Calculated properties

| Crystal | Symmetry | System | Method | Remark | γ_surf [J/m2] |
|---|---|---|---|---|---|
| tetragonal Fe3Pd13 | P4/mmm | (114) facet | r2SCAN meta-GGA | - | 1.6 |
| tetragonal SrPd2As2 | I4/mmm | (101) facet, outermost layer As, subsurface Pd | r2SCAN meta-GGA | - | 0.8 |
| orthorhombic Sr2PdSn6 | Cmce | (110) facet | r2SCAN meta-GGA | - | 0.7 |
| rhombohedral K4Bi3SbO12 | R-3 | (0001) facet | r2SCAN meta-GGA | - | 0.3 |
| orthorhombic TiPd3Al | Cmcm | (110) facet, outermost layer Pd, subsurface Al | r2SCAN meta-GGA | - | 1.7 |
| orthorhombic BaCuGe | Pnma | (201) facet | r2SCAN meta-GGA | - | 0.6 |
| monoclinic Ba2Cu2Cd2S5 | C2/m | (100) facet, thickness t = 19.9 Å | optB88-vdW | doubtful: it includes the strain energy of another functional's geometry | 0.7 |
| AgCd2AlO4 | I-42m | (110) surface | r2SCAN meta-GGA | - | 1.2 |
| orthorhombic LaNiGe2 | Cmcm | (010) facet, outermost layer Ge, subsurface La | r2SCAN meta-GGA | - | 1.4 |
| WMoO4 | P-1 | (011) surface | r2SCAN meta-GGA | - | 1.9 |
| monoclinic NiPdSi2 | P21/m | (001) facet, spin polarization neglected | r2SCAN meta-GGA | - | 1.5 |
| tetragonal Pt3Ag2 | I4/mmm | (001) facet, thickness t = 10.1 Å | SevenNet-l3i5 (machine-learned potential) | - | 1.0 |
| monoclinic La2MgTiO6 (lanthanum magnesium titanate) | P21/c | (010) facet, outermost layer 2 O, subsurface La | r2SCAN meta-GGA | - | 1.3 |
| hexagonal KZnP | P63/mmc | (11-22) facet | r2SCAN meta-GGA | - | 0.6 |
| rhombohedral Sc4PdZnGa2 | R-3m | (11-20) facet, thickness t = 4.7 Å | SevenNet-0 (machine-learned potential) | - | 1.1 |
| rhombohedral K2Sn2O3 | R-3m | (01-15) facet, outermost layer a half-occupied layer of KO, subsurface Sn | r2SCAN meta-GGA | - | 0.5 |
| tetragonal Fe5Co3PtNi | P4mm | (110) facet, thickness t = 3.8 Å | PET-OMat-S (machine-learned potential) | - | 2.2 |
| Y4Se7 | P-42m | (001) surface | r2SCAN+rVV10 | - | 0.6 |
| tetragonal Zr3Co2Zn | P4/mmm | (110) facet | r2SCAN meta-GGA | - | 1.9 |
| chalcopyrite lithium selenoindate | - | (211) facet | r2SCAN meta-GGA | - | 0.6 |
| Li2Sn(OH)6 | P21/c | (010) surface, ending in H over half a plane of Li2O4H2, H, O and Sn | r2SCAN meta-GGA | - | 0.4 |
| Tb3Si2S8I | C2/c | (001) surface, ending in Si over S | r2SCAN meta-GGA | - | 0.6 |
| orthorhombic Na2MgCl4 | Pbam | (100) facet, outermost layer Cl, subsurface Cl and Na | r2SCAN meta-GGA | - | 0.4 |
| tetragonal CuIn3P2Te2 | P-4m2 | (001) facet | r2SCAN+rVV10 | - | 0.4 |
| tetragonal W3Mo4 | I4/mmm | (118) facet | r2SCAN meta-GGA | - | 3.5 |
| PtTe7Se32 | P1 | (011) surface | r2SCAN+rVV10 | perhaps lowered by a distortion | 0.2 |
| CaCrP2O7 | P-1 | (001) surface, ending in CaO over O | r2SCAN+U | - | 0.4 |
| BaZnGe3 | I4mm | (112) surface | r2SCAN meta-GGA | - | 0.6 |
| monoclinic InSbS3 | P21/m | (100) facet | r2SCAN+rVV10 | - | 0.3 |
| monoclinic Sc5SeS5 | C2/m | (100) facet, thickness t = 16.4 Å | HSE06 hybrid DFT | doubtful: it includes the strain energy of another functional's geometry | 1.5 |
| cubic Zr6Rh7Al16 | Fm-3m | (110) facet | r2SCAN meta-GGA | - | 1.9 |
| tetragonal PtBe8Ge7As16 | I-4 | (112) facet | r2SCAN meta-GGA | - | 1.0 |